Calculated properties

compound; symmetry; system; theory; remark; result
Pd2In; Fd-3m; -; N12-SX; -; D(E) averaged from about 0.2 eV below to about 0.2 eV above E_F 0.491 states/eV per atom
CoAuCu4Sn6; P-3m1; -; DFT (r2SCAN); -; calculated E_gap 0.00 eV
Cu2CdGeSeS3; Cm; -; r2SCAN with HSE06 band edges; -; "p-type limit of E_F − E_V 0.22 eV; n-type doping limit below the CBM 0.48 eV"
FeSi-type RuSi; -; free holes; HSE06 + SOC; -; "Seebeck coefficient at 900 K and a carrier concentration of 1e+18 cm⁻³ 18 μV K⁻¹; Seebeck coefficient at 900 K and a carrier concentration of 1e+19 cm⁻³ 95 μV K⁻¹; Seebeck coefficient at 900 K and a carrier concentration of 1e+20 cm⁻³ 328 μV K⁻¹; Seebeck coefficient at 900 K and a carrier concentration of 1e+21 cm⁻³ 188 μV K⁻¹"
okayamalite (Ca2SiB2O7); -; (100)-oriented surface, O termination above Ca; DFT (r2SCAN); -; "offset of the empty surface band minimum below the bulk CBM 1.10 eV; directionally averaged tensile surface stress -0.4 N/m"
CsLiSO3·2H2O; Cm; -; DFT (r2SCAN); without LO-TO splitting; ω_max(Γ) 3435 cm^-1
NaGeSb; R3m; -; vdW-DF; -; frequency of the lowest Γ-point optical mode (negative values denote imaginary frequencies) 83.95 cm^-1
Nb2Zn3Al; R-3m; -; DFT (r2SCAN); -; "minimum Zn–Zn interatomic distance 2.50 Å; Zn–Al nearest-neighbor distance 2.52 Å; Nb–Al nearest-neighbor distance 2.93 Å"